Calculated properties

V2MnRu (Fm-3m); DFT (r2SCAN); formation energy: -0.25 eV per atom
zircon-type TiSiO4; r2SCAN+U; formation energy: -3.09 eV per atom
NH4TiOF3 (Pma2, no. 28); r2SCAN+rVV10; formation energy: -2.02 eV per atom
LiMgPtPb (F-43m, no. 216); vdW-DF3-opt1; formation energy: -0.50 eV per atom